| Compound | Space group | Functional | Result |
|---|---|---|---|
| CaTiO3 | P4mm | PBEsol | unit cell volume 58.17 Å³; number of atoms in the cell 5; volume per atom 11.63 Å³ |
| BiGa2N3 | P3m1 | LDA | unit cell volume (Z = 2) 161.3 Å³ |
| cubic TaAl | #221 | HSE06 | unit cell volume 33.00 Å³; number of atoms in the cell 2; volume per atom 16.50 Å³ |
| hcp Cu | #194 | GFN1-xTB (tight binding) | unit cell volume (2 atoms) 28.02 Å³ |
| monoclinic Rb2AgHg2Cl8 | #12 | r2SCAN+rVV10 | unit cell volume (26 atoms) 708.0 Å³; volume per atom 27.23 Å³ |
| orthorhombic ZrTiAu2In4 | #65 | SevenNet-0 (machine-learned potential) | unit cell volume 330.8 Å³; number of formula units Z 2 |
| orthorhombic BiCdS2Cl | #62 | r2SCAN+rVV10 | unit cell volume (20 atoms) 472.0 Å³; volume per atom 23.60 Å³ |
| orthorhombic Ba2GaZrTe5 | #36 | r2SCAN+rVV10 | unit cell volume (36 atoms) 1230 Å³ |
| tetragonal LaMnB | #129 | r2SCAN+rVV10 | unit cell volume (6 atoms) 115.9 Å³ |
| rhombohedral Li8PbO6 | #148 | PBE | unit cell volume (hexagonal axes, 45 atoms) 443.0 Å³ |
| triclinic GaPTe3Se | #1 | PET-OMat-S (machine-learned potential) | unit cell volume (Z = 1) 196.1 Å³; volume per atom 32.68 Å³ |
| hcp Ti | - | GFN1-xTB (tight binding) | unit cell volume (2 atoms) 36.59 Å³ |